Ru2Rh3 (space group No. 12)
functional: DFT-r2SCAN
energy above the ground-state hull: 44 meV/atom
energy of cohesion: 5.75 eV/atom
density of states at the Fermi level: 1.08 per eV per atom
γ_bare: 12.65 mJ/(mol K²)
density: 12.45 g/cm^3

Ba2BiTe4 (space group No. 12)
functional: r2SCAN+rVV10
energy above the ground-state hull: 97 meV/atom
energy of cohesion: 3.66 eV/atom
density of states at the Fermi level: 0.33 per eV per atom
γ_bare: 5.39 mJ/(mol K²)
density: 6.36 g/cm^3
formation energy per atom including spin-orbit coupling: -1.201 eV/atom